Rh2GeP in P2_1/c, No. 14; r2SCAN; mean interband ε2 from 800 to 2500 nm 14
Sr2NiSi3 in Pmm2; r2SCAN; mean interband ε2 from 800 to 2500 nm 14